DFT results

formula; symmetry; method; remark; result
Cs2NbBrCl6; P-1; r²SCAN+rVV10; -; "electron mass (at 6° from b) 2.9 m_e; electron mass (at 11° from a) 4.7 m_e; electron mass (at 8° from the normal to the ab plane) 12 m_e"
Sc3CoAl3Si2; P-62m, no. 189; r²SCAN; metallic, and in good metals electrons carry most of the heat; "electronic thermal conductivity by Wiedemann Franz at 300 K 24 W/(m K); bulk over shear modulus 1.25; longitudinal sound speed 7.99 km/s; transverse sound speed 4.97 km/s; mean sound speed 5.48 km/s; Debye temperature 642 K; minimum lattice thermal conductivity 1.5 W/(m K)"
Hg2Cd5S4Se3; R3m, no. 160; Stillinger-Weber (force field); -; "elastic constant C44 28.63 GPa; Poisson's ratio (Hill average) 0.271; longitudinal speed of sound in a polycrystal 4.092 km/s; transverse speed of sound in a polycrystal 2.293 km/s; elastic Debye temperature 256.1 K"
Cu4CdHgBr8; Amm2; GFN1-xTB (tight binding); without LO-TO splitting; highest zone-center phonon 193 cm⁻¹